Pd-Au-In compound PdAu2In4 (R-3m)
functional: r2SCAN
cell volume (hexagonal axes): 469.3 Å³
number of atoms in the cell: 21
volume per atom: 22.35 Å³

Sr2AlNbO6 (Fm-3m)
functional: optB88-vdW
conventional cell volume (Z = 4): 484.6 Å³

FeB-type hafnium monosilicide (Pnma)
functional: PBEsol
volume of the unit cell: 133.4 Å³
number of formula units Z: 4

La-Ru-Al compound La2RuAl3 (P63/mmc)
functional: r2SCAN
unit cell volume (Z = 2): 253.9 Å³